DFT results

[r2SCAN] AlCa₂Ir₂Zn (Ibam, No. 72): interband ε2 (3 eV) = 13, interband ε2 (5 eV) = 4.5
[r2SCAN+rVV10] HgReO4 (P21/c): electron effective mass = 2.70 electron masses
[r2SCAN+rVV10] K2NpBr6 (P-31m): site moments (Np) = 2.97 μB
[r2SCAN] CaMg3Cu2 (P6/mmm): states at the Fermi level per eV per atom of its element (Ca 3d) = 0.54, states at the Fermi level per eV per atom of its element (Cu 3d) = 0.049
[r2SCAN+DMFT at 600 K with a fixed double counting, paramagnetic] Cr2Cd2C (P-3m1), double counting: fixed, bands: r2scan, kelvin: 600: paramagnet's gap by DMFT = 0.0 eV, paramagnet's largest lasting local moment along one axis by DMFT = 0.69 μB, largest instantaneous local moment along one axis by DMFT = 2.13 μB
[r2SCAN] AlFeMn₂ (Pmmm, No. 47) (remark: metallic, and in good metals electrons carry most of the heat): bulk over shear modulus = 1.52, longitudinal sound speed = 5.48 km/s, transverse sound speed = 3.25 km/s, mean sound speed = 3.59 km/s, Debye temperature = 452 K, minimum lattice thermal conductivity = 1.2 W/(m K)
[r2SCAN] MnO₆Pt₃(100) slab (Cmmm, No. 65), terminated by a half-occupied layer of O over a half-occupied layer of Pt, a half-occupied layer of O and MnPtO₂: empty surface states below conduction bottom = 0.33 eV, tensile surface stress averaged over directions = 4.0 N/m
[r2SCAN+rVV10 shifted to the HSE06 gap] C15H16N5O3 (P-1): refractive index at long wavelengths = 1.80, electronic permittivity = 3.26, refractive index at 589 nm = 1.94, birefringence at long wavelengths = 0.262, birefringence at 589 nm = 0.289, onset of direct absorption at 1 per μm = 2.26 eV
[r2SCAN+rVV10 with HSE06 band edges] HfSe₃/MoS₂ bilayer: electron barrier from the lower sheet into the upper = -0.501 eV
[r2SCAN+rVV10 shifted to the HSE06 gap] Cl₃HTl₂ (P1̄, No. 2): refractive index at long wavelengths = 1.95, electronic permittivity = 3.81, refractive index at 589 nm = 2.01, birefringence at long wavelengths = 0.102, birefringence at 589 nm = 0.110, Abbe number = 22
[r2SCAN] ClCsO₅SeU (P2₁/c, No. 14): mean Bader basin volume (Cs) = 38.3 Å³, mean Bader basin volume (U) = 14.9 Å³, mean Bader basin volume (Se) = 18.0 Å³, mean Bader basin volume (Cl) = 35.6 Å³, mean Bader basin volume (O) = 17.3 Å³
[HSE06] 4H-CSi, complex of a substitutional Mg impurity at the Si site and a substitutional B impurity at the C site (remark: B_C–Mg_Si can rearrange into a lower defect): metastable transition level above valence band (+2/+1) = 0.26 eV, metastable transition level below conduction band (+2/+1) = 2.88 eV, metastable transition level above valence band (+1/0) = 0.60 eV, metastable transition level below conduction band (+1/0) = 2.54 eV, metastable transition level above valence band (0/-1) = 0.65 eV, metastable transition level below conduction band (0/-1) = 2.49 eV